Compound, Symmetry, System, Functional, Remark, Result, lab value
Cs4NaHf3H2F19, P21/m, -, r²SCAN, -, H–F nearest-neighbor distance 0.98 Å; Hf–F nearest-neighbor distance 1.99 Å; Na–F nearest-neighbor distance 2.17 Å; Cs–F nearest-neighbor distance 2.89 Å, -
ZrNbW, Imma, -, r²SCAN, -, mean atomic volume 19 A^3/atom, -
VMoB2, "Amm2, #38", -, PET-OMat-S (machine-learned potential), -, mean atomic volume 10 A^3/atom, -
C12H13BN8, P21, -, r²SCAN+rVV10, -, formation enthalpy -0.1 eV per atom, -
Cs3Rb2KAs2, "P3m1, #156", -, r²SCAN+rVV10, -, K–As nearest-neighbor distance 3.49 Å; Rb–As nearest-neighbor distance 3.49 Å; Cs–As nearest-neighbor distance 3.59 Å; dNN(Cs–Cs) 3.69 Å; Cs–K nearest-neighbor distance 3.71 Å, -
PbS(100) (Fm-3m)/SnSe(010) (Cmcm), -, -, r²SCAN+rVV10, -, interfacial work of separation 0.538 J/m2; minimum distance across the interface d_min 3.32 Å; interface dipole -0.128 eV, -
Cm2WN4, "Fddd, #70", -, r²SCAN, -, mean net Bader charge per curium atom 1.94 e; mean Bader charge on tungsten atoms 2.38 e; mean Bader charge on nitrogen atoms -1.56 e, -
KCo4P3, "P4/mmm, #123", -, r²SCAN, -, magnetization M 0.0 Bohr magnetons per atom, -
Y3Zr2N4, "P-3m1, #164", "neutral Y vacancy defect (Vac_Y) (6-fold site), calculated in a cell of 36 atoms", HSE12s, -, DOS near EF (about ±0.4 eV) 0.391 states/eV per atom, -
La6IrPd5, Immm, -, r²SCAN, -, Fermi-level DOS including spin-orbit effects 0.69 per eV per atom, -
(110)-oriented RuCu2Al3 surface, "P4/mmm, #123", d_slab = 12.8 Å, HSE12s, -, theoretical band gap Eg 0.0 eV, -
SrRu2Ge2, "I4/mmm, #139", -, r²SCAN, -, unscreened plasma frequency 2.86 eV; rms Fermi velocity ⟨v_F²⟩^(1/2) 4.16 ×10⁵ m/s; bulk resistivity × electron mean free path 26.7 ×10⁻¹⁶ Ω m²; smallest principal plasma frequency 2.73 eV; max. plasma freq. 2.92 eV; electrical resistivity times electron mean free path (ρ·λ) for transport along the best axis 25.7 ×10⁻¹⁶ Ω m², -
V2IrPd, "P4/mmm, #123", -, r²SCAN, -, elastic constant C11 417 GPa; elastic constant C12 55.7 GPa; elastic constant C13 152 GPa; elastic constant C33 367 GPa; elastic constant C44 128 GPa; elastic constant C66 56.1 GPa, -
MgHg3S4, "P-43m, #215", Al dopant on a Mg site (Al_Mg), r²SCAN+rVV10 with HSE06 band edges, further charges may be stable, (1+/0) thermodynamic transition level above the valence band edge 1.36 eV; donor ionization energy (1+/0) 0.01 eV, -
VNiPt2, P4/mmm, -, r²SCAN, -, μ_V 1.58 Bohr magnetons; μ_Ni -0.38 Bohr magnetons; μ_Pt -0.11 Bohr magnetons, -
BaHo2S4, "Pnma, #62", -, r²SCAN+rVV10, -, electric field gradient Vzz at Ba 4.08 ×10²¹ V/m²; quadrupole asymmetry parameter for barium 0.72; size of the Ba NMR quadrupolar coupling CQ 23.3 MHz; maximum barium nuclear quadrupole resonance (NQR) frequency 12.6 MHz, -
Mn2NbV3(PO4)6, "P1, #1", -, r²SCAN+U, -, elastic constant C45 2.6 GPa; elastic constant C46 2.2 GPa; elastic constant C56 2.7 GPa, -
Ca3Cu2Ge4, "C2/m, #12", -, r²SCAN, -, mean Bader charge on calcium atoms 1.42 e; mean Bader charge on copper atoms -0.46 e; mean Bader charge on germanium atoms -0.83 e, -
CdS(10-10)/VSi2 interface, -, -, r²SCAN, -, interfacial energy per unit area (γ_int) 1.63 J/m2, -
skutterudite cobalt triantimonide, -, -, HSE, -, theoretical band gap Eg 0.7 eV, "band gap = 0.2 eV (skutterudite, approximate)"
Zn4SeS3, P-43m, -, r²SCAN, signs depend on the cell's orientation, electronic part of the linear electro-optic coefficient r41 1.52 pm/V, -
amorphous Sn7As32Te61, -, -, r²SCAN with HSE06's shift, "a learned potential made the glass; this method failed a lab check: Tauc gap, between like materials", theoretical Tauc gap 0.518 eV, -
Sr2Au3Ag4, "Fmmm, #69", at the lattice parameters of Sr2Pd3Ag4, HSE12, -, theoretical band gap Eg 0.0 eV, -
BaFeS2O8, "P-3m1, #164", -, PBEsol+DMFT, -, largest paramagnetic-state d-shell local moment at long times 3.871 Bohr magnetons; largest instantaneous d-shell magnetic moment 3.888 Bohr magnetons, -